Q: What does Boltzmann equation in r²SCAN+U give for FeTi2O5 [Cmcm] (temperature: 166) (remark: without scattering by spins)?
A: The Tr(κph)/3 at 166 K from the phonon Boltzmann equation at the r2SCAN+U level is 16.06 W m-1 K-1, the minimum over directions of the lattice thermal conductivity κl at 166 K from Boltzmann transport using r2SCAN with a Hubbard U correction is 15.72 W m-1 K-1 and the κL,max/κL,min at 166 K from the r²SCAN+U phonon BTE is 1.05.